| Compound | Space group | Functional | Result |
|---|---|---|---|
| Al2As5Ga2In | I-4m2 | revPBE | unit cell volume 515.0 Å³; number of formula units Z 2 |
| GaSc3Zn3 | Imm2 | r2SCAN meta-GGA | unit cell volume 256.9 Å³; number of formula units Z 2 |
| A15 triniobium tin | Pm-3n | r2SCAN meta-GGA | conventional cell volume 149.2 Å³; number of atoms in the cell 8; volume per atom 18.65 Å³ |
| InSb | P63/mmc | PET-OMat-S (machine-learned potential) | volume of the unit cell (4 atoms) 118.4 Å³ |